Simulation summary

| Crystal | Symmetry | Case | Method | Remark | Result |
|---|---|---|---|---|---|
| B2NP | #156 | - | GFN1-xTB (tight binding) | - | conduction-band effective mass 0.74 m0 |
| K3Sc(PO4)2 | #147 | - | HSE06 hybrid DFT | - | calculated smallest direct gap 6.46 eV; calculated SOC-corrected band gap 6.38 eV |
| monoclinic gallia | - | Li–In defect pair (LiGa–InGa) | r2SCAN meta-GGA | - | (0/-1) level relative to the valence band maximum 0.52 eV; (-1/-2) level relative to the valence band maximum 0.92 eV |
| Fe2CoZn | #123 | - | r²SCAN+SOC | - | Co orbital magnetic moment (spin quantization axis along c) 0.073 μ_B; Co orbital magnetic moment (spin quantization axis along a) 0.066 μ_B |
| Ca6Ge2NF | #225 | - | HSE06+SOC | - | intrinsic thermopower at 600 K 4 μV/K; intrinsic thermopower at 900 K 21 μV/K |
| Ba2Mg6ZnIn | #166 | - | r2SCAN meta-GGA | - | real part of the dielectric function at 633 nm -8.7; dielectric loss factor ε″ at 633 nm wavelength 23 |
| SrMgO2 | Pnma | electrons | r²SCAN+SOC | - | S (300 K, doping 1e+18 cm⁻³) -371 μV/K; S (300 K, doping 1e+19 cm⁻³) -184 μV/K; S (300 K, doping 1e+20 cm⁻³) -54 μV/K |
| Dy4PdGa12 | #229 | - | r²SCAN with the coupling to phonons | - | electronic specific heat coefficient γ calculated with r2SCAN 10.79 mJ/(mol K²) |
| Pd2InAs | #14 | - | r2SCAN meta-GGA | - | net magnetic moment μ 0.00 Bohr magnetons per atom |
| ordered Cd0.25Zn0.75Se | #160 | (11-20)-plane biaxial strain: -2.4% | HSE06 hybrid DFT | without LO-TO splitting | highest-frequency Γ mode without LO–TO splitting 245 cm-1 |
| ScMgPt5Si2 | #123 | - | r2SCAN meta-GGA | - | real part of the dielectric function at 633 nm -15; dielectric loss factor ε″ at 633 nm wavelength 28 |
| Pt2SnBi | #59 | - | r2SCAN meta-GGA | - | calculated SOC-corrected band gap 0.00 eV |
| hexagonal VP (10-10)/orthorhombic ScAlN2 (100) [wurtzite (11-20)] interface | - | - | r²SCAN+rVV10 | - | shortest interfacial contact distance 1.78 Å; interfacial dipole shift 0.67 eV |
| Ba4SbBiO | I4mm | - | r2SCAN meta-GGA | - | softest optical mode frequency at q = 0 (negative if unstable) 47.29 cm-1 |
| VInF3 | #221 | (111)-plane biaxial strain: -3% | r2SCAN meta-GGA | - | atomic volume 14.3 Å3/atom |
| C20H12CuN2O4 | #15 | - | r²SCAN+rVV10 | - | atomic volume 11.0 Å3/atom |
| Ag2MgSiSe3S | #8 | N-on-S substitution (NS) | DD-RSH-CAM | further charges may be stable | (0/-1) level relative to the valence band maximum 0.53 eV; (0/-1) level's depth below the conduction band minimum 1.90 eV |
| tetragonal lanthanum orthovanadate | - | uniaxially strained by -2% along [100] | TPSS | - | conduction-band effective mass 1.22 m0 |
| Pd2Si (dipalladium silicide) | #157 | As-on-Si substitution (AsSi) (site 2 of 2), 1/9 substitution | DFT (PBEsol) | - | ΔE_sub 0.82 eV |
| Sc2Co3Si | #194 | - | r2SCAN meta-GGA | - | average on-site IFC (Sc) 118 N/m; average on-site IFC (Co) 141 N/m; average on-site IFC (Si) 142 N/m |
| Cs2NiF5 | #123 | - | r²SCAN+U | - | net magnetic moment μ 0.00 Bohr magnetons per atom |
| Y4Ni10Ga21 | #12 | - | r2SCAN meta-GGA | - | N(EF) 0.28 per eV per atom |
| LiScAs2O7 | C2 | - | r2SCAN meta-GGA | - | electron DOS mass mde 0.62 m0; effective conduction band density of states (300 K) 1.2e+19 cm⁻³; energy offset of the second conduction band from the first 1.23 eV; hole mass 3.8 m0; density of states effective mass of holes 4.6 m0; valence-band effective DOS at room temperature 2.5e+20 cm⁻³ |
| SnCdTeSe | #123 | pressure: 1 GPa | HSE06 hybrid DFT | - | density of states within about 0.2 eV of the Fermi energy 0.130 states/eV per atom |